DFT results

| Compound | System | Theory | E_form at the VBM (q = +1) [eV] | E_form at the VBM (q = 0) [eV] | E_form at the VBM (q = -1) [eV] | E_form at the VBM (q = -2) [eV] |
|---|---|---|---|---|---|---|
| triclinic CaGe2O5 | iron substitutional on germanium (FeGe), site 1b at 0 0 0.5, in the growth that favours it most | r2SCAN with HSE06 band edges | -0.16 | 1.10 | 3.43 | 8.23 |